Computed values

According to PET-OMat-S (machine-learned potential), rhombohedral InNbS4 (No. 166) has a conventional cell volume (hexagonal axes) of 378.5 Å³ and a number of atoms in the cell of 18.

According to DFT-r2SCAN, orthorhombic MnRhGe (No. 46) has a conventional cell volume (36 atoms) of 528.8 Å³.

At the r²SCAN+rVV10 level, CaZn2AlSi (I-4m2) shows a conventional cell volume (10 atoms) of 179.4 Å³ and a volume per atom of 17.94 Å³.

At the r²SCAN+D3(BJ) level, hexagonal RbAs4N3O6 (No. 191) shows a conventional cell volume of 226.9 Å³ and a number of atoms in the cell of 14.

At the DFT-HSE06 level, tetragonal BaLa2Cd (No. 99) shows a conventional cell volume (4 atoms) of 159.0 Å³ and a volume per atom of 39.75 Å³.

According to DFT-r2SCAN, orthorhombic CdZn3S2Te2 (No. 35) has a conventional cell volume of 404.4 Å³ and a number of formula units Z of 2.

At the r²SCAN+rVV10 level, MgZnTe2 (Pna21) shows a conventional cell volume (16 atoms) of 491.8 Å³.

At the DFT-PBEsol level, monoclinic Pb4AsI5 (No. 12) shows a conventional cell volume (20 atoms) of 762.2 Å³.

According to PET-MAD-S 1.6 (machine-learned potential), orthorhombic SrCaMg4Zn2Sn2 (No. 38) has a conventional cell volume of 503.1 Å³ and a number of atoms in the cell of 20.

According to DFT-PBEsol, monoclinic BaHfSbP (No. 8) has a conventional cell volume (Z = 6) of 650.3 Å³.

At the DFT-PBE level, Al2PBr (R-3m) shows a conventional cell volume (hexagonal axes, 12 atoms) of 249.0 Å³ and a volume per atom of 20.75 Å³.

At the DFT-r2SCAN level, orthorhombic FeSi2 (No. 64) shows a conventional cell volume of 585.6 Å³ and a number of formula units Z of 16.

At the PET-OMAD-S (machine-learned potential) level, zinc-blende AlAs (F-43m) shows a conventional cell volume of 183.2 Å³, a number of formula units Z of 4 and a volume per atom of 22.90 Å³.

According to SevenNet-0 (machine-learned potential), KLaAu4O8 (I-4) has a conventional cell volume (28 atoms) of 420.4 Å³.

At the r²SCAN+U level, orthorhombic CaV2O4 (No. 20) shows a conventional cell volume of 296.0 Å³ and a number of atoms in the cell of 28.

According to DFT-PBE, tetragonal SnWO5 (No. 107) has a conventional cell volume (14 atoms) of 267.7 Å³.

At the PET-OMat-S (machine-learned potential) level, trigonal Ga6As2PSb3 (No. 157) shows a conventional cell volume of 316.6 Å³ and a number of formula units Z of 1.

At the SevenNet-0 (machine-learned potential) level, Na (Im-3m) shows a conventional cell volume of 74.35 Å³, a number of atoms in the cell of 2 and a volume per atom of 37.17 Å³.

According to rev-vdW-DF2, CrMn2Cl6 (C2/m) has a conventional cell volume (Z = 2) of 401.1 Å³.

At the DFT-PBEsol level, α-ZrSi (No. 62) shows a conventional cell volume of 138.5 Å³ and a number of formula units Z of 4.

At the r²SCAN0 level, honeycomb Na2IrO3 shows a conventional cell volume (Z = 4) of 262.8 Å³ and a volume per atom of 10.95 Å³.

According to PET-OMat-S (machine-learned potential), rhombohedral AuGaTe2 (No. 160) has a conventional cell volume (hexagonal axes) of 382.8 Å³ and a number of formula units Z of 3.

According to optB86b-vdW, trigonal NaNb2Te4 (No. 156) has a conventional cell volume (7 atoms) of 188.9 Å³ and a volume per atom of 26.98 Å³.

At the DFT-PBEsol level, Sc4InN5 (Immm) shows a conventional cell volume of 228.7 Å³ and a number of formula units Z of 2.

At the RPBE level, rhombohedral Hg2AsI (No. 160) (remark: doubtful: it relaxed to a cell whose proportions differ from the given one's by over 8%) shows a conventional cell volume (hexagonal axes, 12 atoms) of 511.4 Å³ and a volume per atom of 42.61 Å³.

According to DFT-r2SCAN, Ta2W3Zn (P4/nmm) has a conventional cell volume (12 atoms) of 197.0 Å³.

According to DFT-r2SCAN, SrHfO3 (Cmcm) has a conventional cell volume (40 atoms) of 543.7 Å³.

According to PET-OMAD-S (machine-learned potential), tetragonal YRh3P (No. 107) has a conventional cell volume (10 atoms) of 159.7 Å³ and a volume per atom of 15.97 Å³.

At the DFT-r2SCAN level, SrGdRh4 (F-43m) shows a conventional cell volume of 438.7 Å³ and a number of atoms in the cell of 24.

At the r²SCAN+rVV10 level, monoclinic NdAsSe (No. 11) shows a conventional cell volume (12 atoms) of 291.8 Å³ and a volume per atom of 24.32 Å³.

At the r²SCAN+rVV10 level, cubic CsRbKSb (No. 216) shows a conventional cell volume of 654.7 Å³ and a number of atoms in the cell of 16.

At the DFT-r2SCAN level, ScRuTe (F-43m) shows a conventional cell volume (Z = 4) of 246.2 Å³.